DFT results

According to PBEsol with spin–orbit coupling, Pt3 Te2 (space group R32, No. 155) has a superconducting temperature at other mu star (0.10) of 0.00 K and a superconducting temperature at other mu star (0.16) of 0.00 K.

At the rVV10 level, Al1 Mg4 Sn1 (space group P4/mmm, No. 123) shows a lowest optical phonon at the zone centre (negative if imaginary) of 87.24 cm⁻¹.

At the PBEsol level, Ba2 Bi1 Cd6 Sb1 (space group Amm2, No. 38) shows a lowest optical phonon at the zone centre (negative if imaginary) of 30.31 cm⁻¹.

At the HSE06 level, holes trapped by the film itself in amorphous aluminum-silicon-oxygen (25 at.% Al, 12.5 at.% Si and 62.5 at.% O) (mean over sites) (remark: this method failed its lab check; a learned potential made the glass; HSE06 spreads holes too much in silica) shows an effective correlation energy U (charge +1) of 0.33 eV.

According to r2SCAN+rVV10, Po1 Rb1 S3 (space group P-1, No. 2) has an electron density of states mass of 1.2 m_e, an effective density of conduction states at 300 K of 3.2e+19 per cm³, a distance to the next conduction band of 0.87 eV, a hole mass of 5.2 m_e, a hole density of states mass of 8.9 m_e and an effective density of valence states at 300 K of 6.7e+20 per cm³.

At the HSE12s level, Ge1 Te1 (space group P6_3/mmc, No. 194) shows a calculated band gap of 0.00 eV. In the lab, Ge1 Te1 (amorphous) shows an optical gap of 0.5 eV (300 K, photon energy where absorption coefficient is 100 cm-1, optical absorption).

At the r2SCAN+rVV10 level, the (001) surface of KGdGeS4 (space group P21) (ending in K over S, from the bulk band edges) shows a surface electron affinity of 1.67 eV.

According to r2SCAN+SOC, Ta_Ti (q = 0) in ordered TiTa0.5Nb0.5C2 (space group Pmmm, No. 47) (32-atom cell, from the pure elements) (remark: doubtful: it includes the strain energy of another functional's geometry) has a formation energy of 0.65 eV.

According to r2SCAN, LaY4Cu5 (space group P4/mmm) has a field gradient Vzz (La) of -9.70 ×10²¹ V/m², a field gradient's asymmetry (La) of 0.00, a quadrupole coupling size (La) of 48.3 MHz and a highest NQR line (La) of 10.4 MHz.

According to r2SCAN, Ni6 Ta1 Zn1 (space group P-6m2, No. 187) has a states at the Fermi level of 0.41 per eV per atom.

According to GW (G0W0@PBEsol), ordered In0.1Ga0.1Al0.8As0.4P0.6 (space group Pm, No. 6) (-1.5% biaxial strain in the (001) plane) has a calculated smallest direct gap of 1.753 eV.

According to r2SCAN+rVV10, a FePt(001)/orthorhombic perovskite BaTiO3(100) stack (remark: this method failed a lab check: work of separation) has a work of separation of 3.41 J/m².